Formula  Space group  Case  Method  Computed band gap [eV]
Ba3SrNb2O9  P-3m1  +1% uniaxial strain along [11-20]  evGW0@r2SCAN  4.84
TiMoSeTe3  #187  -  MS-PBEl  0.00
H4MgCdO4  #1  -  r2SCAN+D3(BJ)-ATM  3.30
barium titanium borate  #163  -  HSE06  4.20
Cs2NiAuBr6  #139  -  HSE06  1.00
AgFe2GaTe4  #121  -  HSE06  1.93
cadmium tetraiodomercurate  #82  start: r²SCAN  GW (G0W0@r2SCAN)  3.45
CrNiRh6  #123  -  r2SCAN  0.00